Calculated properties

La2CS (R-3m) by r²SCAN -> solar absorptance α_s (opaque) 71 %, T_lum (film thickness 10 nm) 61 %, energy width ΔE of the hyperbolic window 0.00 eV, average interband ε₂ between 800 and 2500 nm 8.0
Pd4RuTi3 (P4/mmm) by r²SCAN -> real relative permittivity (n² − k²) at 633 nm 15, optical dielectric constant (imaginary part, 633 nm) 25